First-principles data

PdTeO$_{4}$ (space group Pbcn, #60) by r²SCAN => energy above the convex hull 68 meV per atom, atomisation energy per atom 3.70 eV per atom, crystal density 6.86 g/cm³, formation energy with SOC -0.737 eV per atom